DFT results

Task: estimate the HSE06 with spin–orbit coupling result for Sr2ZnN2 in I4/mmm.
Answer: undoped conductivity over relaxation time (a, 900 K) 0.00028 ×10¹⁸ per Ω m s and undoped conductivity over relaxation time (c, 900 K) 0.00041 ×10¹⁸ per Ω m s

Task: estimate the r²SCAN with spin–orbit coupling result for TbCuPb in P63mc (remark: The undoped crystal's own electrons and holes change the coefficient by 10 μV/K or more up to 10²⁰ per cm³ at 300 K, up to 10²⁰ at 600 K and up to 10²¹ at 900 K, and the second set's often at heavier doping and lower temperature too. Those values, of which some even have their sign reversed, hang on the overlap, and on giving electrons and holes the same relaxation time. r2SCAN can close a real gap. In the DFT code and without spin-orbit coupling, HSE06 gives these bands no gap).
Answer: undoped conductivity over relaxation time (300 K) 68 ×10¹⁸ per Ω m s, undoped conductivity over relaxation time (600 K) 68 ×10¹⁸ per Ω m s and undoped conductivity over relaxation time (900 K) 69 ×10¹⁸ per Ω m s

Task: estimate the r²SCAN with spin–orbit coupling result for copper germanium sulfide in Imm2 (remark: The undoped crystal's own electrons and holes change the coefficient by 10 μV/K or more up to 10²⁰ per cm³ at 300 K, up to 10²⁰ at 600 K and up to 10²¹ at 900 K, and the second set's often at heavier doping and lower temperature too. Those values, of which some even have their sign reversed, hang on the overlap, and on giving electrons and holes the same relaxation time. r2SCAN can close a real gap. HSE06 gives these bands a gap of 0.65 eV).
Answer: undoped conductivity over relaxation time (c, 300 K) 1.8 ×10¹⁸ per Ω m s, undoped conductivity over relaxation time (c, 600 K) 4.1 ×10¹⁸ per Ω m s and undoped conductivity over relaxation time (c, 900 K) 6.7 ×10¹⁸ per Ω m s

Task: estimate the r²SCAN with spin–orbit coupling result for Cu2InGaSe4 in I-42m (remark: The undoped crystal's own electrons and holes change the coefficient by 10 μV/K or more up to 10¹⁹ per cm³ at 300 K, up to 10¹⁹ at 600 K and up to 10²⁰ at 900 K, and the second set's often at heavier doping and lower temperature too. Those values, of which some even have their sign reversed, hang on the gap, and on giving electrons and holes the same relaxation time. r2SCAN usually makes a gap too narrow. HSE06 gives these bands a gap of 0.78 eV).
Answer: undoped conductivity over relaxation time (a, 300 K) 0.19 ×10¹⁸ per Ω m s, undoped conductivity over relaxation time (a, 600 K) 0.95 ×10¹⁸ per Ω m s, undoped conductivity over relaxation time (a, 900 K) 2.2 ×10¹⁸ per Ω m s, undoped conductivity over relaxation time (c, 300 K) 0.17 ×10¹⁸ per Ω m s, undoped conductivity over relaxation time (c, 600 K) 0.90 ×10¹⁸ per Ω m s and undoped conductivity over relaxation time (c, 900 K) 2.1 ×10¹⁸ per Ω m s

Q: What does r²SCAN with spin–orbit coupling give for Cu2Ga2Se3S in C2 (remark: The undoped crystal's own electrons and holes change the coefficient by 10 μV/K or more up to 10¹⁸ per cm³ at 900 K, and the second set's often at heavier doping and lower temperature too. Those values hang on the gap, and on giving electrons and holes the same relaxation time. r2SCAN usually makes a gap too narrow. HSE06 gives these bands a gap of 1.51 eV)?
A: The undoped conductivity over relaxation time (600 K) is 0.0033 ×10¹⁸ per Ω m s and the undoped conductivity over relaxation time (900 K) is 0.070 ×10¹⁸ per Ω m s.

Task: estimate the r²SCAN with spin–orbit coupling result for gallium(III) telluride in I41md (remark: The undoped crystal's own electrons and holes change the coefficient by 10 μV/K or more up to 10¹⁸ per cm³ at 900 K, and the second set's often at heavier doping and lower temperature too. Those values hang on the gap, and on giving electrons and holes the same relaxation time. r2SCAN usually makes a gap too narrow. HSE06 gives these bands a gap of 1.41 eV).
Answer: undoped conductivity over relaxation time (600 K) 0.00022 ×10¹⁸ per Ω m s and undoped conductivity over relaxation time (900 K) 0.012 ×10¹⁸ per Ω m s

Task: estimate the HSE06 with spin–orbit coupling result for LiSrAs in Pnma.
Answer: undoped conductivity over relaxation time (a, 900 K) 0.00016 ×10¹⁸ per Ω m s, undoped conductivity over relaxation time (b, 900 K) 0.00025 ×10¹⁸ per Ω m s and undoped conductivity over relaxation time (c, 900 K) 0.00015 ×10¹⁸ per Ω m s

Task: estimate the r²SCAN with spin–orbit coupling result for Ti2ReB2 in P4/mbm (remark: The undoped crystal's own electrons and holes change the coefficient by 10 μV/K or more up to 10²¹ per cm³ at 300 K, up to 10²¹ at 600 K and up to 10²¹ at 900 K, and the second set's often at heavier doping and lower temperature too. Those values hang on the overlap, and on giving electrons and holes the same relaxation time. r2SCAN can close a real gap. HSE06 gives these bands no gap).
Answer: undoped conductivity over relaxation time (300 K) 290 ×10¹⁸ per Ω m s, undoped conductivity over relaxation time (600 K) 300 ×10¹⁸ per Ω m s and undoped conductivity over relaxation time (900 K) 310 ×10¹⁸ per Ω m s

Q: What does r²SCAN with spin–orbit coupling give for La2Te2S in Cmc21?
A: The undoped conductivity over relaxation time (900 K) is 0.0012 ×10¹⁸ per Ω m s.

Task: estimate the HSE06 with spin–orbit coupling result for SrSnS2 in Cm.
Answer: undoped conductivity over relaxation time (best conducting, 600 K) 0.0026 ×10¹⁸ per Ω m s, undoped conductivity over relaxation time (best conducting, 900 K) 0.067 ×10¹⁸ per Ω m s, undoped conductivity over relaxation time (second, 600 K) 0.0015 ×10¹⁸ per Ω m s, undoped conductivity over relaxation time (second, 900 K) 0.037 ×10¹⁸ per Ω m s, undoped conductivity over relaxation time (third, 600 K) 0.00083 ×10¹⁸ per Ω m s and undoped conductivity over relaxation time (third, 900 K) 0.020 ×10¹⁸ per Ω m s

Task: estimate the r²SCAN with spin–orbit coupling result for calcium-intercalated graphite (CaC6) (remark: The undoped crystal's own electrons and holes change the coefficient by 10 μV/K or more up to 10²¹ per cm³ at 300 K, up to 10²¹ at 600 K and up to 10²¹ at 900 K, and the second set's often at heavier doping and lower temperature too. Those values, of which some even have their sign reversed, hang on the overlap, and on giving electrons and holes the same relaxation time. r2SCAN can close a real gap. HSE06 gives these bands no gap).
Answer: undoped conductivity over relaxation time (a, 300 K) 990 ×10¹⁸ per Ω m s, undoped conductivity over relaxation time (a, 600 K) 990 ×10¹⁸ per Ω m s, undoped conductivity over relaxation time (a, 900 K) 980 ×10¹⁸ per Ω m s, undoped conductivity over relaxation time (c, 300 K) 240 ×10¹⁸ per Ω m s, undoped conductivity over relaxation time (c, 600 K) 240 ×10¹⁸ per Ω m s and undoped conductivity over relaxation time (c, 900 K) 240 ×10¹⁸ per Ω m s

Q: What does r²SCAN with spin–orbit coupling give for Ag2GeSiTe4 in Fmm2 (remark: The undoped crystal's own electrons and holes change the coefficient by 10 μV/K or more up to 10¹⁸ per cm³ at 300 K, up to 10¹⁹ at 600 K and up to 10²⁰ at 900 K, and the second set's often at heavier doping and lower temperature too. Those values, of which some even have their sign reversed, hang on the gap, and on giving electrons and holes the same relaxation time. r2SCAN usually makes a gap too narrow. HSE06 gives these bands a gap of 0.41 eV)?
A: The undoped conductivity over relaxation time (c, 300 K) is 0.092 ×10¹⁸ per Ω m s, the undoped conductivity over relaxation time (c, 600 K) is 0.62 ×10¹⁸ per Ω m s and the undoped conductivity over relaxation time (c, 900 K) is 1.5 ×10¹⁸ per Ω m s.

Q: What does r²SCAN with spin–orbit coupling give for Cu2SiSe3 in Cmc21 (remark: The undoped crystal's own electrons and holes change the coefficient by 10 μV/K or more up to 10¹⁸ per cm³ at 900 K, and the second set's often at heavier doping and lower temperature too. Those values hang on the gap, and on giving electrons and holes the same relaxation time. r2SCAN usually makes a gap too narrow. HSE06 gives these bands a gap of 1.68 eV)?
A: The undoped conductivity over relaxation time (a, 600 K) is 0.00069 ×10¹⁸ per Ω m s, the undoped conductivity over relaxation time (a, 900 K) is 0.026 ×10¹⁸ per Ω m s, the undoped conductivity over relaxation time (b, 600 K) is 0.00063 ×10¹⁸ per Ω m s, the undoped conductivity over relaxation time (b, 900 K) is 0.025 ×10¹⁸ per Ω m s, the undoped conductivity over relaxation time (c, 600 K) is 0.0011 ×10¹⁸ per Ω m s and the undoped conductivity over relaxation time (c, 900 K) is 0.042 ×10¹⁸ per Ω m s.

Q: What does r²SCAN with spin–orbit coupling give for AsTeSe in C2/m (remark: The undoped crystal's own electrons and holes change the coefficient by 10 μV/K or more up to 10¹⁹ per cm³ at 600 K and up to 10¹⁹ at 900 K, and the second set's often at heavier doping and lower temperature too. Those values hang on the gap, and on giving electrons and holes the same relaxation time. r2SCAN usually makes a gap too narrow. HSE06 gives these bands a gap of 0.43 eV)?
A: The undoped conductivity over relaxation time (300 K) is 0.021 ×10¹⁸ per Ω m s, the undoped conductivity over relaxation time (600 K) is 0.48 ×10¹⁸ per Ω m s and the undoped conductivity over relaxation time (900 K) is 2.3 ×10¹⁸ per Ω m s.

Q: What does r²SCAN with spin–orbit coupling give for Cu3AsO4 in I-42m (remark: The undoped crystal's own electrons and holes change the coefficient by 10 μV/K or more up to 10²¹ per cm³ at 300 K, up to 10²¹ at 600 K and up to 10²¹ at 900 K, and the second set's often at heavier doping and lower temperature too. Those values, of which some even have their sign reversed, hang on the overlap, and on giving electrons and holes the same relaxation time. r2SCAN can close a real gap. HSE06 gives these bands a gap of 0.39 eV)?
A: The undoped conductivity over relaxation time (300 K) is 18 ×10¹⁸ per Ω m s, the undoped conductivity over relaxation time (600 K) is 27 ×10¹⁸ per Ω m s and the undoped conductivity over relaxation time (900 K) is 37 ×10¹⁸ per Ω m s.

Q: What does r²SCAN with spin–orbit coupling give for palladium(II) selenide in P42/m (remark: The undoped crystal's own electrons and holes change the coefficient by 10 μV/K or more up to 10²⁰ per cm³ at 300 K, up to 10²¹ at 600 K and up to 10²¹ at 900 K, and the second set's often at heavier doping and lower temperature too. Those values, of which some even have their sign reversed, hang on the overlap, and on giving electrons and holes the same relaxation time. r2SCAN can close a real gap. HSE06 gives these bands a gap of 0.29 eV)?
A: The undoped conductivity over relaxation time (a, 300 K) is 5.3 ×10¹⁸ per Ω m s, the undoped conductivity over relaxation time (a, 600 K) is 8.5 ×10¹⁸ per Ω m s, the undoped conductivity over relaxation time (a, 900 K) is 13 ×10¹⁸ per Ω m s, the undoped conductivity over relaxation time (c, 300 K) is 5.6 ×10¹⁸ per Ω m s, the undoped conductivity over relaxation time (c, 600 K) is 8.0 ×10¹⁸ per Ω m s and the undoped conductivity over relaxation time (c, 900 K) is 11 ×10¹⁸ per Ω m s.

Q: What does HSE06 with spin–orbit coupling give for Ca4Bi2O in I4/mmm?
A: The undoped conductivity over relaxation time (600 K) is 0.00063 ×10¹⁸ per Ω m s and the undoped conductivity over relaxation time (900 K) is 0.020 ×10¹⁸ per Ω m s.

Task: estimate the r²SCAN with spin–orbit coupling result for SmCdGa in P-62m (remark: The undoped crystal's own electrons and holes change the coefficient by 10 μV/K or more up to 10²⁰ per cm³ at 300 K, up to 10²¹ at 600 K and up to 10²¹ at 900 K, and the second set's often at heavier doping and lower temperature too. Those values, of which some even have their sign reversed, hang on the overlap, and on giving electrons and holes the same relaxation time. r2SCAN can close a real gap. In the DFT code and without spin-orbit coupling, HSE06 gives these bands no gap).
Answer: undoped conductivity over relaxation time (300 K) 46 ×10¹⁸ per Ω m s, undoped conductivity over relaxation time (600 K) 46 ×10¹⁸ per Ω m s and undoped conductivity over relaxation time (900 K) 49 ×10¹⁸ per Ω m s

Q: What does HSE06 with spin–orbit coupling give for Ba2PdO3 in Immm?
A: The undoped conductivity over relaxation time (900 K) is 0.00046 ×10¹⁸ per Ω m s.

Task: estimate the r²SCAN with spin–orbit coupling result for Cs2Ni3Se4 in Fmmm (remark: The undoped crystal's own electrons and holes change the coefficient by 10 μV/K or more up to 10¹⁸ per cm³ at 600 K and up to 10¹⁹ at 900 K, and the second set's often at heavier doping and lower temperature too. Those values, of which some even have their sign reversed, hang on the gap, and on giving electrons and holes the same relaxation time. r2SCAN usually makes a gap too narrow. HSE06 gives these bands a gap of 1.93 eV).
Answer: undoped conductivity over relaxation time (600 K) 0.0049 ×10¹⁸ per Ω m s and undoped conductivity over relaxation time (900 K) 0.11 ×10¹⁸ per Ω m s

Task: estimate the HSE06 with spin–orbit coupling result for NaSb in P21/c.
Answer: undoped conductivity over relaxation time (600 K) 0.0014 ×10¹⁸ per Ω m s and undoped conductivity over relaxation time (900 K) 0.043 ×10¹⁸ per Ω m s

Q: What does r²SCAN with spin–orbit coupling give for Zr2TiNi2Pd2As4 in Pm (remark: The undoped crystal's own electrons and holes change the coefficient by 10 μV/K or more up to 10²⁰ per cm³ at 300 K, up to 10²¹ at 600 K and up to 10²¹ at 900 K, and the second set's often at heavier doping and lower temperature too. Those values, of which some even have their sign reversed, hang on the overlap, and on giving electrons and holes the same relaxation time. r2SCAN can close a real gap. HSE06 gives these bands no gap)?
A: The undoped conductivity over relaxation time (300 K) is 14 ×10¹⁸ per Ω m s, the undoped conductivity over relaxation time (600 K) is 19 ×10¹⁸ per Ω m s and the undoped conductivity over relaxation time (900 K) is 23 ×10¹⁸ per Ω m s.

Q: What does HSE06 with spin–orbit coupling give for Ga3PTe3 in Cm?
A: The undoped conductivity over relaxation time (third, 300 K) is 0.00044 ×10¹⁸ per Ω m s, the undoped conductivity over relaxation time (third, 600 K) is 0.056 ×10¹⁸ per Ω m s and the undoped conductivity over relaxation time (third, 900 K) is 0.39 ×10¹⁸ per Ω m s.

Q: What does r²SCAN with spin–orbit coupling give for Ba2GaSbO in P21/m (remark: The undoped crystal's own electrons and holes change the coefficient by 10 μV/K or more up to 10¹⁹ per cm³ at 600 K and up to 10²⁰ at 900 K, and the second set's often at heavier doping and lower temperature too. Those values, of which some even have their sign reversed, hang on the gap, and on giving electrons and holes the same relaxation time. r2SCAN usually makes a gap too narrow. HSE06 gives these bands a gap of 0.51 eV)?
A: The undoped conductivity over relaxation time (best conducting, 300 K) is 0.0036 ×10¹⁸ per Ω m s, the undoped conductivity over relaxation time (best conducting, 600 K) is 0.30 ×10¹⁸ per Ω m s, the undoped conductivity over relaxation time (best conducting, 900 K) is 1.6 ×10¹⁸ per Ω m s, the undoped conductivity over relaxation time (second, 300 K) is 0.0019 ×10¹⁸ per Ω m s, the undoped conductivity over relaxation time (second, 600 K) is 0.16 ×10¹⁸ per Ω m s and the undoped conductivity over relaxation time (second, 900 K) is 0.80 ×10¹⁸ per Ω m s.

Task: estimate the HSE06 with spin–orbit coupling result for BaAgBiSe3 in P21/m.
Answer: undoped conductivity over relaxation time (600 K) 0.00060 ×10¹⁸ per Ω m s and undoped conductivity over relaxation time (900 K) 0.023 ×10¹⁸ per Ω m s

Q: What does r²SCAN with spin–orbit coupling give for SrCaMgP2 in Cmc21?
A: The undoped conductivity over relaxation time (a, 900 K) is 0.0012 ×10¹⁸ per Ω m s, the undoped conductivity over relaxation time (b, 900 K) is 0.00030 ×10¹⁸ per Ω m s and the undoped conductivity over relaxation time (c, 900 K) is 0.00072 ×10¹⁸ per Ω m s.

Q: What does r²SCAN with spin–orbit coupling give for YRh3Si2 in Imma (remark: The undoped crystal's own electrons and holes change the coefficient by 10 μV/K or more up to 10²¹ per cm³ at 300 K, up to 10²¹ at 600 K and up to 10²¹ at 900 K, and the second set's often at heavier doping and lower temperature too. Those values hang on the overlap, and on giving electrons and holes the same relaxation time)?
A: The undoped conductivity over relaxation time (300 K) is 150 ×10¹⁸ per Ω m s, the undoped conductivity over relaxation time (600 K) is 150 ×10¹⁸ per Ω m s and the undoped conductivity over relaxation time (900 K) is 150 ×10¹⁸ per Ω m s.

Q: What does r²SCAN with spin–orbit coupling give for Se2S in P1 (remark: The undoped crystal's own electrons and holes change the coefficient by 10 μV/K or more up to 10¹⁸ per cm³ at 900 K, and the second set's often at heavier doping and lower temperature too. Those values hang on the gap, and on giving electrons and holes the same relaxation time. r2SCAN usually makes a gap too narrow. HSE06 gives these bands a gap of 1.95 eV)?
A: The undoped conductivity over relaxation time (900 K) is 0.0033 ×10¹⁸ per Ω m s.

Q: What does HSE06 with spin–orbit coupling give for Y2ScIn3Te6 in C2/m?
A: The undoped conductivity over relaxation time (300 K) is 1.4 ×10¹⁸ per Ω m s, the undoped conductivity over relaxation time (600 K) is 3.7 ×10¹⁸ per Ω m s and the undoped conductivity over relaxation time (900 K) is 6.4 ×10¹⁸ per Ω m s.

Q: What does r²SCAN with spin–orbit coupling give for AgAsSe3F6 in C2/m?
A: The undoped conductivity over relaxation time (best conducting, 900 K) is 7.6e-05 ×10¹⁸ per Ω m s, the undoped conductivity over relaxation time (second, 900 K) is 4.1e-05 ×10¹⁸ per Ω m s and the undoped conductivity over relaxation time (third, 900 K) is 4e-05 ×10¹⁸ per Ω m s.

Q: What does r²SCAN with spin–orbit coupling give for bowieite (rhodium(III) sulfide) (remark: The undoped crystal's own electrons and holes change the coefficient by 10 μV/K or more up to 10¹⁹ per cm³ at 600 K and up to 10²⁰ at 900 K, and the second set's often at heavier doping and lower temperature too. Those values hang on the gap, and on giving electrons and holes the same relaxation time. r2SCAN usually makes a gap too narrow)?
A: The undoped conductivity over relaxation time (c, 300 K) is 0.00053 ×10¹⁸ per Ω m s, the undoped conductivity over relaxation time (c, 600 K) is 0.12 ×10¹⁸ per Ω m s and the undoped conductivity over relaxation time (c, 900 K) is 1.0 ×10¹⁸ per Ω m s.

Q: What does r²SCAN+U with spin–orbit coupling give for TiNb3O6 in R-3 (remark: The undoped crystal's own electrons and holes change the coefficient by 10 μV/K or more up to 10¹⁸ per cm³ at 600 K and up to 10²⁰ at 900 K, and the second set's often at heavier doping and lower temperature too. Those values hang on the gap, and on giving electrons and holes the same relaxation time. HSE06 gives these bands a gap of 1.36 eV)?
A: The undoped conductivity over relaxation time (a, 600 K) is 0.0099 ×10¹⁸ per Ω m s, the undoped conductivity over relaxation time (a, 900 K) is 0.16 ×10¹⁸ per Ω m s, the undoped conductivity over relaxation time (c, 600 K) is 0.0043 ×10¹⁸ per Ω m s and the undoped conductivity over relaxation time (c, 900 K) is 0.067 ×10¹⁸ per Ω m s.